First-principles data

r²SCAN gives TlPu(SO₄)₂ (C2/m) a ΔEf of -1.94 eV per atom.
r²SCAN predicts that Ag₂BiAlS₄ (Pmn2₁) has a static relative permittivity of 13.1.
r²SCAN predicts that AgScSi2O6 (C2/c) has an average Bader charge of Ag of 0.71 e, an average Bader charge of Sc of 2.16 e, an average Bader charge of Si of 3.33 e and an average Bader charge of O of -1.59 e.
r²SCAN predicts that Al₈BC₅ (R3̄m) has an Al-3p N(EF) per eV per Al atom of 0.041, a B-2p N(EF) per eV per B atom of 0.61 and a C-2p N(EF) per eV per C atom of 0.41.
r²SCAN gives HfSnO4 (Cmmm) a wavenumber of the lowest-lying optical phonon at the Brillouin zone centre (negative if imaginary) of 121.2 cm⁻¹, a mean phonon thermal conductivity κph at a temperature of 300 K of 32.74 W/(m·K) and an average lattice thermal conductivity of the isotopically pure crystal at 300 K of 33.35 W/(m·K).
r2SCAN with HSE06 band edges predicts that Al on Zn's site in ZnTaO3F (P-1) (remark: further charges may be stable) has a zero-phonon line (ZPL) for hole capture at q = 0 of 4.83 eV, a Franck–Condon shift for hole capture at charge 0 of 0.89 eV, an average vibrational quantum for hole capture by a center of charge 0 of 88 meV, a ΔEb (classical, nonradiative hole capture, q = 0) of 4.37 eV, an Eem (radiative h⁺ capture, initial charge 0) of 3.94 eV and an emission linewidth at 300 K for hole capture by the 0 charge state of 0.68 eV.
r²SCAN predicts that RhPSe (Pca2₁) has a density of states effective mass for electrons of 1.1 m0, an effective density of states in the conduction band at 300 K of 3e+19 per cm³, an energy offset of the second conduction band from the first of 0.06 eV, a mh* of 0.55 m0, a density of states effective mass of holes of 1.8 m0 and a valence-band effective DOS at 300 K of 6.2e+19 per cm³.
r²SCAN predicts that Ba₃Mn₂S₇ (I4/mmm) has an average volume of barium atoms by Bader partitioning of 25.7 Å³, an average volume of manganese atoms by Bader partitioning of 9.6 Å³ and an average volume of sulfur atoms by Bader partitioning of 26.8 Å³.
r²SCAN gives Zr₅Sn₃B (P6₃/mcm) a dimensionless electron–phonon coupling (EPC) strength λ of 0.35, a partial λ of the lowest three phonon branches relative to λ_tot of 20 %, a critical temperature for superconductivity of 0.00 K, an anisotropic Tc of 0.10 K, a Sommerfeld constant γ including the electron-phonon factor (1 + λ) of 14 mJ/(K² mol of formula units) and a density of states at the Fermi level for both spins of 0.50 per eV per atom.
perturbation theory (r2SCAN) gives Tl₃VSe₄ (I4̄3m) an electronic relative permittivity εel provided to AMSET of 8.6.
r²SCAN gives Sc₂Mg₂Au₃ (R3̄m) a width of the energy range where the principal components of Re ε differ in sign of 0.00 eV and an interband ε2 averaged over 800–2500 nm of 43.
rVV10 gives OsTlOCl₄ (C2/m) (under biaxial strain of +3% in the (100) plane) a wavenumber of the lowest-lying optical phonon at the Brillouin zone centre (negative if imaginary) of 31.96 cm⁻¹.
HSE gives KTlCO₃ (C2/m) a calculated energy gap of 3.62 eV.
r2SCAN with spin–orbit coupling gives holes in Na6WP4 (P63mc) (remark: The undoped crystal's own electrons and holes change the coefficient by 10 μV/K or more up to 10¹⁸ per cm³ at 900 K, and the second set's often at heavier doping and lower temperature too. Those values hang on the gap, and on giving electrons and holes the same relaxation time. r2SCAN usually makes a gap too narrow. HSE06 gives these bands a gap of 1.80 eV) a S (600 K, doping 1e+18 cm⁻³) of 772 μV/K, a S (600 K, doping 1e+19 cm⁻³) of 574 μV/K, a S (600 K, doping 1e+20 cm⁻³) of 375 μV/K and a S (600 K, doping 1e+21 cm⁻³) of 181 μV/K.
r²SCAN predicts that a (1 3 0)-oriented surface of YHf₄N₆ (Cmcm) has a specific surface energy of 1.68 J m-2.
HSE06 with spin–orbit coupling gives holes in ZnInAlO4 (Cmcm) a maximum power factor divided by relaxation time at 300 K of 11 ×10¹⁰ W/(m K² s), a maximum power factor divided by relaxation time at 600 K of 31 ×10¹⁰ W/(m K² s) and a maximum power factor divided by relaxation time at 900 K of 48 ×10¹⁰ W/(m K² s).
r2SCAN with spin–orbit coupling gives electrons in the conduction band of B20 PdAl (remark: The undoped crystal's own electrons and holes change the coefficient by 10 μV/K or more up to 10²¹ per cm³ at 300 K, up to 10²¹ at 600 K and up to 10²¹ at 900 K, and the second set's often at heavier doping and lower temperature too. Those values, of which some even have their sign reversed, hang on the overlap, and on giving electrons and holes the same relaxation time. HSE06 gives these bands no gap) a S (300 K, doping 1e+18 cm⁻³) of 13 μV/K, a S (300 K, doping 1e+19 cm⁻³) of 13 μV/K, a S (300 K, doping 1e+20 cm⁻³) of 13 μV/K and a S (300 K, doping 1e+21 cm⁻³) of 11 μV/K.
r²SCAN gives SrMgPd2Al (I-4m2) an Im ε_inter at ħω = 3 eV of 6.1 and an Im ε_inter at ħω = 5 eV of 3.1.
r²SCAN gives Ta₃Mo₃C (Fd3̄m) an average volume per atom of 15.3 Å3/atom.
r2SCAN, for the best-conducting or the mean polarisation gives Ta4Ni2C (Fd-3m) (remark: above a zero of ε1 at 0.73 eV that is too damped to count) a lowest plasmon energy (best-conducting or mean polarization) of 21.34 eV.
r2SCAN+rVV10 gives PdCl₅ (P1̄) a density of states effective mass of holes of 2.2 m0, a valence-band effective DOS at 300 K of 8.4e+19 per cm³ and a splitting between the top valence band and the next same-spin band of 0.50 eV.
r2SCAN with HSE06 band edges predicts that Si on Li's site in LiSi2N3 (Cmc21) (in the growth that favours it most) has a defect formation energy at the valence band maximum (q = -3) of 20.02 eV.
r²SCAN gives Li₃AlH₆ (R3̄) a root mean square atomic displacement (Li, ∥ c, 298 K) of 0.135 Å, a root-mean-square displacement of lithium perpendicular to the c axis at 298 K of 0.132 Å, a root mean square atomic displacement (Al, ∥ c, 298 K) of 0.096 Å, a root-mean-square displacement of aluminum perpendicular to the c axis at 298 K of 0.094 Å, a root mean square atomic displacement (H, ∥ c, 298 K) of 0.161 Å and a root-mean-square displacement of hydrogen perpendicular to the c axis at 298 K of 0.158 Å.
r2SCAN with spin–orbit coupling predicts that C₂H₃O₇PU (P2₁/c) has an energy separation of the spin-split valence bands of 0.00 meV, a valence-band spin-splitting coefficient α of 0.00 eV Å, a SOC-induced conduction-band spin splitting of 0.00 meV and a conduction band spin splitting parameter αc of 0.00 eV Å.